Computed values

DFT-r2SCAN predicts that Pr2Ni2In (P4/mbm) has an E_above_hull of 25 meV atom⁻¹, a density of states at the Fermi level of 0.65 per eV per atom, a bare electronic specific heat coefficient γ of 7.70 mJ/(mol K²) and a calculated density of 7.76 g/cc.